Calculated properties

| crystal | space group | case | functional | remark | result | lab value |
|---|---|---|---|---|---|---|
| rhombohedral RbHS | #160 | Rb(i)× defect, calculated in a cell of 36 atoms | DFT (r2SCAN) | - | largest atomic spin magnetic moment 0.099 Bohr magnetons | - |
| monoclinic Sr2MnZnO2Se2 | #8 | - | LDA+U | - | largest atomic spin magnetic moment 4.389 Bohr magnetons | - |
| trigonal MoHgInF6 | #149 | - | DFT (PBEsol) | doubtful: two programs disagree under PBEsol | largest atomic spin magnetic moment 0.626 Bohr magnetons | - |
| cubic FeF3 | #221 | up-up-down-down magnetic structure | DFT (PBEsol) | - | largest atomic spin magnetic moment 3.830 Bohr magnetons; energy referenced to the calculation started from parallel spins -57.50 meV per Fe atom | FeF3 (pyrochlore, Fd-3m): ordered moment = 3.32 μB (for Fe, neutron diffraction) |
| MnSeO4 | Pnma | - | DFT (r2SCAN) | not the ground state | largest atomic spin magnetic moment 4.335 Bohr magnetons | ordered moment = 4.95 μB (β, ZnSO4 type, for Mn, 5 K, neutron diffraction) |
| orthorhombic Ti3VO8 | #71 | +1.5% isotropic strain within the (100) plane | hybrid DFT (HSE06) | - | largest atomic spin magnetic moment 0.981 Bohr magnetons | - |
| rhombohedral Mn4SSeTe2 | #160 | at the lattice parameters of Zn4SSeTe2 | hybrid DFT (HSE06) | - | largest atomic spin magnetic moment 4.559 Bohr magnetons | - |
| double perovskite Ca2FeOsO6 | #14 | - | DFT (r2SCAN) | doubtful: the moment doesn't fit the electron count, so bands are partly filled on this k-mesh | largest atomic spin magnetic moment 4.031 Bohr magnetons | - |
| monoclinic BeMn4Se2Te3 | #8 | - | r2SCAN+rVV10 | not the ground state | largest atomic spin magnetic moment 4.562 Bohr magnetons | - |
| monoclinic HgMnH6 | #12 | - | hybrid DFT (HSE06) | - | largest atomic spin magnetic moment 3.299 Bohr magnetons | - |
| α-TeVO4 | - | (001) facet, 18.1-Å-thick slab | r2SCAN+rVV10 | - | largest atomic spin magnetic moment 0.846 Bohr magnetons | - |
| orthorhombic VSn2TaO8 | #71 | - | hybrid DFT (HSE06) | - | largest atomic spin magnetic moment 1.658 Bohr magnetons | - |